Computed values

At the SCAN+rVV10 level, monoclinic SnHfS2Se2 in Cm, No. 8 shows an electronic density of states near the Fermi level (within about 0.2 eV) of 0.159 states/eV per atom.

At the SevenNet-0 (machine-learned potential) level, rhombohedral CoRuVSi3 in R3m, No. 160 shows a single-crystal elastic constant C44 of 14.92 GPa, a Poisson's ratio from the Hill-averaged bulk and shear moduli of 0.472, a polycrystalline longitudinal sound velocity of 5.891 km s⁻¹, a speed of sound (shear waves, polycrystal) of 1.349 km s⁻¹ and a Debye temperature from elastic wave velocities of 188.8 K.

According to r2SCAN+rVV10 shifted to the HSE06 gap, hexagonal AgNd3SiSe7 in P6_3, No. 173 (remark: 4f levels left out) has a computed absorption onset relative to the band gap of 0.52 eV, a direct absorption edge (α = 10 μm⁻¹) of 3.20 eV, an α_dir(589 nm) of 0.00 per μm and an ideal solar cell efficiency for a 0.5 μm thick absorber with direct absorption only of 8.7 %.

According to DFT-PBEsol, a neutral vacancy on the Sb sublattice (next to 1 Al and 3 In) in monoclinic Al2In5As4Sb3 in Cm, No. 8 (periodic cell with 28 atoms) (remark: doubtful: it relaxed to a cell whose proportions differ from the given one's by over 8%) has a computed gap between the highest occupied and lowest unoccupied levels of 0.000 eV.

At the DFT-HSE06 level, triclinic C16H14CuIN2S3 in P-1, No. 2 shows a computed band gap of 3.0 eV.

At the r2SCAN+rVV10 level, the (101) surface of CoPtTe4 in P2/m (ending in Te over Co) shows a workfunction of 5.0 eV.

At the SG4 level, tetragonal Cs2SeF2Cl4 in I4/mmm, No. 139 shows a mean clamped-ion dielectric constant of 2.959, a directionally averaged long-wavelength refractive index of 1.720 and an extraordinary minus ordinary refractive index of -0.203.

At the DFT-r2SCAN level, monoclinic HgCu2SiSeTe3 in Cm, No. 8 (biaxially strained by +3% in the (100) plane) shows an a-axis lattice constant of 8.544 Å, a unit cell dimension b of 8.844 Å, a c-axis lattice parameter of 7.377 Å, a volumetric mass density of 6.123 g/cm3, an average nearest-neighbor distance of 2.527 Å and a shortest center-to-vertex distance in the Hg coordination polyhedron of 2.837 Å.

At the r2SCAN0 level, monoclinic Sr2Ge3O8 in C2/m, No. 12 shows a magnetic moment per atom of 0.0 Bohr magnetons per atom.

At the DFT-HSE06 level, orthorhombic C2H7N3O3 in Pna2_1, No. 33 shows a computed band gap of 4.0 eV.

According to DFT-r2SCAN, TaNbNi in Fddd has a Ta-site Vzz of -16.0 ×10²¹ V/m², a tantalum electric field gradient (EFG) asymmetry parameter of 0.37, a size of the Ta NMR quadrupolar coupling CQ of 1229 MHz, a highest Ta NQR frequency of 260 MHz, a Nb-site Vzz of -4.99 ×10²¹ V/m² and a niobium electric field gradient (EFG) asymmetry parameter of 0.75.

According to DFT-r2SCAN, TaV5C3 in C2/m has a CIE L* of 78, an a* of -2, a CIELAB b* of 1 and a chroma (C*ab) of 2.

According to DFT-r2SCAN, cubic LaB3H12 in Fm-3c, No. 226 has an E above hull of 0.0 meV atom⁻¹, a cohesive energy (E_coh) of 3.50 eV/atom and a volumetric mass density of 1.53 g/cm3.

At the DFT-r2SCAN level, orthorhombic AcLiSiO4 in Pnma, No. 62 shows a number of electrons in occupied 6d states per Ac atom of 1.0, a VBM-referenced center of mass of the occupied Ac 6d partial DOS of -2.47 eV, a number of electrons in occupied 5f states per Ac atom of 0.4, a VBM-referenced center of mass of the occupied Ac 5f partial DOS of -1.94 eV, a number of electrons in occupied 3p states per Si atom of 0.9 and a VBM-referenced center of mass of the occupied Si 3p partial DOS of -3.47 eV.

At the r2SCAN with HSE06 band edges level, a vacancy on the Cu sublattice in wurtzite-kesterite ZnCu2SiS4 (Wyckoff position 2a at (0, 0.15, 0), chemical potentials most favourable to the defect) shows a defect formation energy with EF halfway between the VBM and CBM of -0.38 eV.

At the DFT-r2SCAN level, ZrMoMn in Imma shows a single-crystal elastic constant C44 of 49.2 GPa, a single-crystal elastic constant C55 of 64.6 GPa and a single-crystal elastic constant C66 of 57.6 GPa.

At the DFT-r2SCAN level, the Au3Cr–HfO2 interface (remark: a learned potential made the glass) shows a vacuum WF of the gate electrode with the dielectric removed of 4.44 eV and an unrelaxed work of separation of 1.50 J/m2.

At the DFT-r2SCAN level, SrF2 in P-62m shows an electron effective mass of 0.59 m0.

According to DFT-r2SCAN, Y3TiNi8 in R3m has a shear modulus of 53.7 GPa, a Young's modulus of elasticity of 143 GPa, a Poisson's ratio of 0.33, a volumetric mass density of 7.55 g/cm3, a bulk modulus −V(∂P/∂V) of 139 GPa and an AU of 0.08.

According to DFT-r2SCAN, rhombohedral Ga3Zn3Hf in R-3m, No. 166 has a volume of 18 Å3/atom.

According to DFT-r2SCAN, cubic InV3N in Pm-3m, No. 221 has an E_form of -0.6 eV/atom.

At the DFT-r2SCAN level, tetragonal Zn4CuPt3 in I4/mmm, No. 139 shows a real part of the relative permittivity at 633 nm of -9.0 and an imaginary dielectric function ε2(633 nm) of 12.

At the r2SCAN+rVV10 level, tetragonal Rb2CsTeF in P4/mmm, No. 123 shows an E above hull of 14 meV atom⁻¹, a cohesive energy (E_coh) of 3.10 eV/atom, a volumetric mass density of 4.29 g/cm3 and a formation energy E_f calculated with spin–orbit coupling (SOC) of -1.935 eV/atom.

According to DFT-r2SCAN, Zr4CoNiP2 in Pm has a volume of 17 Å3/atom.